Computed values

Within r²SCAN, intermetallic Mg6CoSn2 (P-62m, hexagonal) is found to have a volume of the conventional unit cell of 187.7 Å³, a number of atoms in the cell of 9 and a volume per atom of 20.85 Å³.
PrGeSi (Imma, orthorhombic) was studied in r²SCAN (remark: doubtful: it relaxed to a cell whose proportions differ from the given one's by over 8%), where its unit-cell volume (Z = 4) equals 265.0 Å³.
MnCoPd2Ni8 (I4mm) was studied in PBEsol, where its conventional cell volume (24 atoms) equals 271.9 Å³.
ordered Mg0.5Zn2.5Bi2 (P-42m, tetragonal) was studied in PET-OMat-S (machine-learned potential), where its cell volume V (10 atoms) equals 294.7 Å³ and its volume per atom equals 29.47 Å³.
Hg4Ti6Ta4O25 (P-1) was studied in r²SCANh, where its unit-cell volume (Z = 2) equals 980.5 Å³.
octafluoronaphthalene (C10F8) was studied in HSE06+D3, where its unit cell volume equals 447.4 Å³, its number of atoms in the cell equals 36 and its volume per atom equals 12.43 Å³.
Within r²SCAN+U, BaMnFe3O7 (barium manganese iron oxide) (P3, trigonal) is found to have a unit cell volume of 319.0 Å³ and a number of atoms in the cell of 24.
Y4As2Te3 (P-6m2, hexagonal) was studied in PBEsol, where its cell volume V (Z = 1) equals 270.9 Å³ and its volume per atom equals 30.10 Å³.
Within MS2, KBiSe2 (R-3m) is found to have a unit cell volume (hexagonal axes) of 361.6 Å³ and a number of formula units Z of 3.
YMgSi (yttrium magnesium silicide) (P6_3/mmc, hexagonal) was studied in r²SCAN, where its unit cell volume (12 atoms) equals 261.1 Å³.
TaNiTe5 (tantalum nickel telluride) (Cmcm, orthorhombic) was studied in r²SCAN+rVV10, where its unit cell volume equals 747.6 Å³ and its number of atoms in the cell equals 28.
Nb4BSi (P4/mcc) was studied in PBEsol, where its conventional cell volume (Z = 2) equals 176.3 Å³.
Within rVV10, RbKAl2Br8 (rubidium potassium aluminum bromide) (Cmmm, orthorhombic) is found to have a cell volume V of 782.4 Å³ and a number of formula units Z of 2.
Within r²SCAN, intermetallic La3Y7 (C2/m, monoclinic) is found to have a volume of the unit cell (Z = 2) of 691.6 Å³ and a volume per atom of 34.58 Å³.
Within PBEsol, Zn4SnSiO8 (I-4, tetragonal) is found to have a unit cell volume of 344.6 Å³ and a number of formula units Z of 2.
intermetallic SrPt2Al4Sn (P4mm, tetragonal) was studied in PBE, where its unit-cell volume equals 164.6 Å³ and its number of atoms in the cell equals 8.